Experiment gives CdTe (zincblende, F-43m) a band gap of 1.49 eV (298 K, direct). Within HSE06+D3(BJ), CdTe (cadmium(II) telluride) (Pnma, #62) is found to have a computed band gap of 1.8 eV. Within GLLB-SC, ordered Al₀.₇₅Ga₀.₂₅PS₃Se (P1, #1) ((001) in-plane biaxial strain of +1%) is found to have a computed band gap of 3.7 eV.